{"formula": "hexagonal Ta4ZnC3 (tantalum zinc carbide)", "sg": "#194", "xc": "DFT (r2SCAN)", "electrons per atom (filled shells, Ta 5d)": 3.9, "band centre from the Fermi level (filled shells, Ta 5d) [eV]": -3.87, "electrons per atom (filled shells, Zn 3d)": 9.9, "band centre from the Fermi level (filled shells, Zn 3d) [eV]": -6.68, "electrons per atom (filled shells, C 2p)": 3.4, "band centre from the Fermi level (filled shells, C 2p) [eV]": -4.91}